Computed values

BaSbSe2F (P-1) | r2SCAN+rVV10 | stiffness coefficient c24: -1.0 GPa | stiffness coefficient c25: 1.3 GPa | stiffness coefficient c26: 0.2 GPa | stiffness coefficient c34: -1.5 GPa | stiffness coefficient c35: 8.0 GPa | stiffness coefficient c36: -0.2 GPa
Cs2NaLaH6 (Fm-3m) | PBEsol, at the ground state's structure | estimated E_C − E_5d(Ce³⁺): 0.50 eV
Ti4Mn3Ru (Pmmm) | r2SCAN meta-GGA | real part of the dielectric function at 633 nm: 5.0 | ε_2 at 633 nm: 20
CaTi2O4-type magnesium chromite | revPBE+D3 | spin magnetic moment μ_S on the chromium atom: 2.26 Bohr magnetons [experiment: MgCr2O4 (phase not stated): ordered moment = 2.63 μB (for Cr, 4.2 K)]